Calculated properties

DFT-r2SCAN gives Cu2KSe2 in #139 a mean Bader basin volume (K) of 20.9 Å³, a mean Bader basin volume (Cu) of 13.3 Å³ and a mean Bader basin volume (Se) of 29.8 Å³.

DFT-r2SCAN gives Rh5CoFe6 in #71 a mean Bader basin volume (Fe) of 10.4 Å³, a mean Bader basin volume (Co) of 12.3 Å³ and a mean Bader basin volume (Rh) of 16.5 Å³.